First-principles data

Compound & Space group & Method & Result \\
\hline
Sn4GeTe5 & I4 & HISS & unit cell volume (20 atoms) 627.2 Å³ \\
cubic diamond (carbon) & - & SCC-DFTB (tight binding) & unit cell volume (8 atoms) 45.03 Å³ \\